Q: What does r²SCAN give for Zn2Ga2O5 [P63/mmc]?
A: The net magnetic moment is 0.00 μB per formula unit.

Task: estimate the r2SCAN+rVV10 result for MoCoNiS₄ [P3m1, No. 156] (remark: the magnetic order is undecided).
Answer: net magnetic moment 0.12 μB per formula unit